crystal  space group  functional  AFQMC atomization energy per atom [eV/atom]  relative correlation contribution to the cohesive energy [%]
BeAl$_{2}$As$_{2}$Te  P3m1  AFQMC on cohesion (with the RPA's size correction)  3.73  39
CuPt-ordered InGaP2  R3m  AFQMC on cohesion (with the RPA's size correction)  3.544  48
Li$_{2}$BeGeO$_{4}$  Pc  AFQMC on cohesion (with the RPA's size correction)  5.16  32
Ba3Sn2O7  I4/mmm  AFQMC on cohesion (with the RPA's size correction)  5.21  40